Simulation summary

With r²SCAN with the gap of HSE06, with independent particles, we obtain for HfGeI₆ [R3] an Im(ñ) of the film at 193 nm of 1.41 and a film n at 193 nm of 1.76.
With r²SCAN+U with the gap of HSE06, with independent particles, we obtain for NiGaO₃ [P1̄] an Im(ñ) of the film at 193 nm of 0.95 and a film n at 193 nm of 1.56.
Calculations on Ir₃Ge₂Te [Pnma] with r²SCAN, with independent particles yield an Im(ñ) of the film at 193 nm of 2.57, a film n at 193 nm of 2.26 and a thickness for OD 3 at 193 nm of 40 nm.
Calculations on Fe5Ir [P-3m1] with r²SCAN, with independent particles yield an Im(ñ) of the film at 193 nm of 1.97, a film n at 193 nm of 1.14 and a thickness for OD 3 at 193 nm of 57 nm.